Calculated properties

Co6Ge2B in Amm2
functional: r2SCAN
volume of the conventional unit cell (18 atoms): 192.4 Å³

silver tetrathioarsenate in Pmn21
functional: HSE06
volume of the conventional unit cell: 368.8 Å³
number of formula units Z: 2

Hf17Pd6Cu2 in I4/mmm
functional: PBEsol
volume of the conventional unit cell (50 atoms): 937.5 Å³

Ca2ScBiO6 in R-3
functional: MACE-MPA-0+D3(BJ) (machine-learned potential)
volume of the conventional unit cell (hexagonal axes, Z = 3): 402.6 Å³
volume per atom: 13.42 Å³

Y5IrCu4 in P4/mmm
functional: r2SCAN
volume of the conventional unit cell (10 atoms): 206.6 Å³
volume per atom: 20.66 Å³

Ca2ScIrO6 in P21/c
functional: r2SCAN
volume of the conventional unit cell: 237.6 Å³
number of atoms in the cell: 20

Ba2Mg4PbSb3 in P-4m2
functional: PBEsol
volume of the conventional unit cell: 295.0 Å³
number of formula units Z: 1

ytterbium dodecaboride in Fm-3m
functional: HSE06
volume of the conventional unit cell: 416.8 Å³
number of formula units Z: 4
volume per atom: 8.015 Å³

Sc2Te in P-3m1
functional: r2SCAN
volume of the conventional unit cell (Z = 1): 79.64 Å³

BaCa in P4/nmm
functional: PBEsol
volume of the conventional unit cell: 195.6 Å³
number of formula units Z: 2

In2AlAs3 in Imm2
functional: MACE-MPA-0 (machine-learned potential)
volume of the conventional unit cell (Z = 2): 328.4 Å³
volume per atom: 27.37 Å³

Sc2AlGa in Amm2
functional: HSE06
volume of the conventional unit cell: 159.6 Å³
number of atoms in the cell: 8